## Pt₃Ni/a-Al₂O₃ gate stack
r²SCAN results
remark: a learned potential made the glass; this method failed a lab check: effective work function on HfO₂
effective work function: 5.11 eV

## Co₃GaTb₃ in Cmcm
r²SCAN results
mean Bader charge (Tb): 1.30 e
mean Bader charge (Co): -1.07 e
mean Bader charge (Ga): -0.69 e

## LiMg2Ga in Fm-3m
HSE06 + spin-orbit coupling results
undoped Seebeck coefficient with scattering by density of states (300 K): 4 μV/K
undoped Seebeck coefficient with scattering by density of states (600 K): 11 μV/K
undoped Seebeck coefficient with scattering by density of states (900 K): 17 μV/K

## HgTe₄Zn₃ in Pmn2₁, Te vacancy defect, site 2a at 0 0.16 0.39
r²SCAN+rVV10 with HSE06 band edges results
remark: further charges may be stable
transition level above valence band (+2/0): 0.18 eV
transition level below conduction band (+2/0): 1.46 eV
transition level above valence band (0/-2): 1.37 eV
transition level below conduction band (0/-2): 0.27 eV

## Ag₄Ca₃ in R3̄
r²SCAN results
calculated band gap: 0.00 eV

## NaCuPO4 in P212121
r²SCAN+U results
energy above hull: 7 meV/atom
density: 3.62 g/cm³

## MoMnAs in P-43m
PBEsol results
bulk modulus: 195 GPa

## yttrium(III) fluoride (YF₃) in P3̄c1, neutral interstitial Li atom, 24-atom cell
PBEsol results
net spin moment of the cell: 1 μB
largest spin moment on one atom: 0.115 μB

## AlInPd₆ in P4/mmm
r²SCAN results
elastic constant (C11): 193 GPa
elastic constant (C12): 159 GPa
elastic constant (C13): 158 GPa
elastic constant (C33): 194 GPa
elastic constant (C44): 76.0 GPa
elastic constant (C66): 77.9 GPa

## C₄H₄O₃N₂ in P1̄
r²SCAN+rVV10 results
mean Bader basin volume (C): 6.5 Å³
mean Bader basin volume (H): 2.8 Å³
mean Bader basin volume (O): 16.2 Å³
mean Bader basin volume (N): 13.2 Å³

## YAu3Al7 in R-3c
r²SCAN results
permittivity at 633 nm (ε1): 7.7
permittivity at 633 nm (ε2): 33

## AgF₆KNaRb in F4̄3m
SOGGA results
formation energy: -2.07 eV/atom

## LiAg3O4 in Cmmm, (021) surface
r²SCAN results
surface energy: 0.71 J/m2

## K₃Na₂P₃Sn in Cmce, Sn-site Ni
r²SCAN+rVV10 with HSE06 band edges results
zero phonon line (hole capture at charge -1): 0.95 eV
relaxation energy (hole capture at charge -1): 0.29 eV
mean phonon energy (hole capture at charge -1): 24 meV
lower bound on the Huang Rhys factor (hole capture at charge -1): 11.8
classical barrier to nonradiative capture (hole capture at charge -1): 0.38 eV
emission peak if radiative (hole capture at charge -1): 0.66 eV

## AlHg₂LiS₄ in I4̄
r²SCAN results
energy above hull: 20 meV/atom
cohesive energy: 3.08 eV/atom
density: 5.19 g/cm³
formation energy with spin-orbit coupling: -0.844 eV/atom

## Bi₄CaO₉ in P2/c
r²SCAN results
bulk modulus: 82 GPa

## BaNiO₈Te₂ in R3̄, spins 120° spiral
PBEsol results
net magnetic moment: 0.00 μB/atom

## C₃CoN₃Sr₃ in P6₃/m, N-site S, in the growth that favours it most
r²SCAN with HSE06 band edges results
remark: further charges may be stable
formation energy with Fermi level at valence band top (charge +1): 3.10 eV
formation energy with Fermi level at valence band top (charge -1): 4.26 eV
formation energy with Fermi level at valence band top (charge -2): 5.41 eV
formation energy with Fermi level at valence band top (charge -3): 7.31 eV

## cubic CsF(110) with a β-Ba₂TiO₄(101̄) overlayer
r²SCAN+rVV10 results
work of separation: 0.85 J/m²
shortest distance across: 2.67 Å
interface dipole: 1.78 eV

## CsTl4Sb2 in R-3m
r²SCAN+rVV10, from the Fermi surface results
mean plasma frequency: 3.41 eV

## Co₃IrRu₂Ta₂ in C2/m
PET-OMat-S (machine-learned potential) results
volume: 13.7 Å³/atom

## CuHfRhZr in F4̄3m
r²SCAN results
nearest neighbours (Hf–Cu): 2.82 Å
nearest neighbours (Hf–Rh): 2.82 Å
nearest neighbours (Zr–Rh): 2.82 Å

## Ba₂BiNa₃Sb₂Yb in Amm2
r²SCAN+rVV10 results
states at Fermi level with spin-orbit coupling: 0.38 per eV per atom

## Al₄Ga in R3̄m
r²SCAN results
field gradient Vzz (Ga): -3.12 ×10²¹ V/m²
field gradient's asymmetry (Ga): 0.00
quadrupole coupling size (Ga): 12.9 MHz
highest NQR line (Ga): 6.45 MHz